First-principles data

Sr2HfS3 (P63/mmc, #194), (10-10)-oriented surface by r2SCAN+rVV10 → work function 2.40 eV
SnGeTe2 (R-3m, #166), (10-11)-oriented surface, terminated by a half layer of Ge, with Te beneath, from the bulk band edges by r2SCAN+rVV10 → surface ionization energy 4.24 eV
Ti2CuAu (P4mm, #99) by r2SCAN → elastic constant (C11) 205 GPa, elastic constant (C12) 125 GPa, elastic constant (C13) 122 GPa, elastic constant (C33) 226 GPa, elastic constant (C44) 89.6 GPa, elastic constant (C66) 108 GPa
LaScTeO6 (P-31c), electrons by r2SCAN with spin–orbit coupling → highest power factor over relaxation time (300 K) 12 ×10¹⁰ W/(m K² s), highest power factor over relaxation time (600 K) 21 ×10¹⁰ W/(m K² s), highest power factor over relaxation time (900 K) 23 ×10¹⁰ W/(m K² s)
HfTe2 (P63mc), +2% biaxial strain in the (0001) plane, other dimensions held by r2SCAN+rVV10 → energy relative to the unstrained cell 6.537 meV/atom, mean in-plane stress, positive in tension 1.710 GPa
Ag3Tl2BiO6 (C2/m), -0.8% biaxial strain in the (100) plane by HSE06 → computed smallest direct gap 2.529 eV, energy relative to the unstrained cell 0.724 meV/atom, mean in-plane stress, positive in tension -0.853 GPa
AgAl5Se8 (P-42m, #111), hole carriers by r2SCAN with spin–orbit coupling → Seebeck coefficient at 900 K (doping 1e+18 per cm³) 728 μV/K, Seebeck coefficient at 900 K (doping 1e+19 per cm³) 530 μV/K, Seebeck coefficient at 900 K (doping 1e+20 per cm³) 332 μV/K, Seebeck coefficient at 900 K (doping 1e+21 per cm³) 138 μV/K
La2Ba2S3OCl2 (Pm, #6) by PBEsol → density 3.815 g/cm³, mean distance to the nearest neighbour 2.734 Å, lattice constant a 6.719 Å, lattice constant b 4.530 Å, lattice constant c 10.52 Å, β of the conventional cell 91.47 °
Y3BiO3 (C2/m, #12) by r2SCAN → highest polar longitudinal frequency 576 cm-1
Sc3Br7Cl (Cm, #8) by r2SCAN+rVV10 → plasma frequency 1.35 eV, rms Fermi velocity 2.22 ×10⁵ m/s, resistivity times mean free path 62.1 ×10⁻¹⁶ Ω m², lowest plasma frequency 0.08 eV, highest plasma frequency 1.68 eV, resistivity times mean free path along best axis 41.1 ×10⁻¹⁶ Ω m²
TaNiIr (Cmcm, #63) by r2SCAN → mean Bader basin volume (Ta) 12.9 Å³, mean Bader basin volume (Ni) 11.7 Å³, mean Bader basin volume (Ir) 19.5 Å³
Mg4La2PtCd (Amm2) by r2SCAN → density of states within about 0.2 eV of the Fermi level 0.591 states/eV per atom, shear modulus (Hill average) 24.14 GPa, Young's modulus (Hill average) 62.54 GPa, Poisson's ratio (Hill average) 0.295, longitudinal speed of sound in a polycrystal 3.834 km/s, transverse speed of sound in a polycrystal 2.067 km/s
RbVOF3 (Pbam, #55) by r2SCAN+U → mean field temperature 33 K, Curie Weiss temperature -29 K, magnon bandwidth 18 meV, fastest magnon speed 9.4 km/s
AgCd2AlS4 (I-42m, #121), electron self-trapping by r2SCAN (remark: no self-trapped carrier was found) → trapping energy 0.00 eV
Ca2YVO6 (P21/c, #14) by r2SCAN with spin–orbit coupling → valence spin splitting 0.00 meV, valence spin splitting coefficient α 0.00 eV Å, conduction spin splitting 0.00 meV, conduction spin splitting coefficient α 0.00 eV Å
K2ZnHfO4 (I-4) by r2SCAN → volume 17.0 Å³ per atom